crystal	space group	theory	result
Pd6Ag3Sb	P21/m	r2SCAN meta-GGA	unit-cell volume 325.2 Å³; number of formula units Z 2; volume per atom 16.26 Å³
Ta2O5	Pbam	MACE-MPA-0 (machine-learned potential)	unit-cell volume (Z = 2) 243.2 Å³
CsTlCu2I4 (cesium thallium copper iodide)	I222	r2SCAN+rVV10	unit-cell volume (Z = 2) 623.7 Å³; volume per atom 38.98 Å³
bixbyite-type titanium(III) oxide	-	r2SCAN+U	unit-cell volume 884.8 Å³; number of formula units Z 16; volume per atom 11.06 Å³